Computed values

With SevenNet-0 (machine-learned potential), we obtain for IrPt2 (P-3m1) a lowest zone-centre optic mode frequency (negative when imaginary) of 48.46 1/cm.

With LDA, we obtain for L12 HfPt3 (Pm-3m) a lowest zone-centre optic mode frequency (negative when imaginary) of 119.6 1/cm.

Calculations on Cr3Si (trichromium silicide) (Fm-3m) (-1.6% uniaxial strain along [001]) with r2SCAN (remark: doubtful) yield a lowest zone-centre optic mode frequency (negative when imaginary) of 217.3 1/cm.

Calculations on LaRu2SiAs (I4mm) (at 6 GPa) with PBEsol yield a lowest zone-centre optic mode frequency (negative when imaginary) of 130.1 1/cm.

Calculations on CsSrH2F (P4/mmm) (at 1.5 GPa) with LDA yield a lowest zone-centre optic mode frequency (negative when imaginary) of 26.32 1/cm, an ε_∞ (isotropic average) of 3.272, a zero-frequency electronic refractive index (directional average) of 1.809 and a refractive index difference n_e − n_o of -0.004.

With PBEsol, we obtain for ScYSe3 (P21/m) a lowest zone-centre optic mode frequency (negative when imaginary) of 42.76 1/cm.

With PBEsol, we obtain for ScMoN3 (Ama2) (+1.5% biaxial strain in the (100) plane) a lowest zone-centre optic mode frequency (negative when imaginary) of 97.53 1/cm.

Calculations on BaZnAl3 (I4mm) with HSE06 yield a lowest zone-centre optic mode frequency (negative when imaginary) of 104.7 1/cm.